DFT results

Task: estimate the DFT (PBE) result for Ba2 O6 Pb1 Sn1 (Fm-3m, #225).
Answer: unit cell volume 623.9 Å³ and number of formula units Z 4

Q: What does r2SCAN+U give for Fe4W2O9 (Cc)?
A: The unit cell volume (Z = 4) is 676.8 Å³.

Q: What does Stillinger-Weber (force field) give for Hg3 S2 Se1 (Cmc21, #36)?
A: The unit cell volume (Z = 4) is 626.0 Å³ and the volume per atom is 26.09 Å³.

Q: What does HSE06 hybrid DFT give for Mg1 O3 V1 (Cmcm, #63)?
A: The unit cell volume is 276.4 Å³ and the number of atoms in the cell is 20.

Q: What does MACE-MPA-0 (machine-learned potential) give for Hf2 O6 Pb1 Sr1 (Amm2, #38)?
A: The unit cell volume (Z = 2) is 285.3 Å³.

Task: estimate the DFT (PBEsol) result for Cr1 Cu2 Ge1 Se4 (Pmn21, #31).
Answer: unit cell volume (Z = 2) 345.5 Å³ and volume per atom 21.60 Å³

Task: estimate the MACE-MPA-0 (machine-learned potential) result for Fe1 Ge2 Y1 (R-3m, #166) (remark: not the ground state).
Answer: unit cell volume (hexagonal axes) 214.6 Å³, number of formula units Z 3 and volume per atom 17.89 Å³

Q: What does DFT (PBEsol) give for Be1 Te3 Zn2 (Cc, #9)?
A: The unit cell volume is 618.6 Å³ and the number of formula units Z is 4.